First-principles data

V<sub>3</sub>Ag<sub>2</sub>S<sub>6</sub>Se [P-62m], (10-10) face, 9.4 Å film by DFT (r2SCAN) (remark: doubtful) → VBM depth below vacuum 5.0 eV
CrTlP<sub>2</sub>Se<sub>7</sub> [C2] by r2SCAN+rVV10 → mean Bader atomic volume of thallium 33.8 Å3, mean Bader atomic volume of chromium 10.8 Å3, mean Bader atomic volume of phosphorus 14.9 Å3, mean Bader atomic volume of selenium 31.0 Å3